First-principles data

Formula, Space group, Functional, Result
Ge4As3P, "I4mm, #107", SevenNet-0 (machine-learned potential), volume of the conventional unit cell (16 atoms) 333.1 Å³
Mg2RuZn3, "R-3m, #166", r²SCAN, "volume of the conventional unit cell (hexagonal axes, Z = 3) 283.1 Å³; volume per atom 15.73 Å³"